Simulation summary

Mg2PbZnTe4 in #6 was studied in GGA-PBEsol, where its unit cell volume equals 262.6 Å³ and its number of formula units Z equals 1.

Within r2SCAN+rVV10, Li2NbBiO6 in R3 is found to have a unit cell volume (hexagonal axes, 30 atoms) of 348.4 Å³ and a volume per atom of 11.61 Å³.

Within r²SCAN, Ba3In2P4 in C2/c is found to have a unit cell volume of 1095 Å³ and a number of atoms in the cell of 36.

Zr3IrCo2 in #164 was studied in GGA-PBEsol (remark: not the ground state), where its unit cell volume (Z = 2) equals 195.5 Å³.

Within r²SCAN, Ca2TiPt4Si3 in P-4m2 is found to have a unit cell volume of 176.9 Å³ and a number of formula units Z of 1.

Within r²SCAN, ordered Cd0.2Mg0.8O in #82 is found to have a unit cell volume (20 atoms) of 252.0 Å³.

SrAlRuO6 in #149 was studied in r²SCAN, where its unit cell volume equals 116.8 Å³ and its number of formula units Z equals 1.

RbLiH2Cl4 in #23 was studied in revM06, where its unit cell volume equals 361.6 Å³ and its number of formula units Z equals 2.

RbBO2 in Fd-3m was studied in r²SCAN, where its unit cell volume equals 344.0 Å³ and its number of atoms in the cell equals 32.

Within r²SCAN, PdPt3S4 in #69 is found to have a unit cell volume (32 atoms) of 599.0 Å³ and a volume per atom of 18.72 Å³.

Within r2SCAN+rVV10, NiPtGeO6 in Cm is found to have a unit cell volume (18 atoms) of 193.6 Å³.

LiSr2AsO in #123 was studied in SevenNet-0+D3(BJ) (machine-learned potential), where its unit cell volume (Z = 1) equals 104.0 Å³.

Within r²SCAN, K2LaPuO4 in P2/m is found to have a unit cell volume of 143.7 Å³ and a number of formula units Z of 1.

Within PET-OMAD-S (machine-learned potential), BaRh2In in #166 is found to have a unit cell volume (hexagonal axes, Z = 3) of 301.8 Å³.

SrCaMg2Sn2 in #156 was studied in r²SCAN, where its unit cell volume equals 169.9 Å³ and its number of formula units Z equals 1.

CdZn3Te3Se in Pmm2 was studied in MACE-MPA-0 (machine-learned potential), where its unit cell volume equals 238.7 Å³, its number of formula units Z equals 1 and its volume per atom equals 29.84 Å³.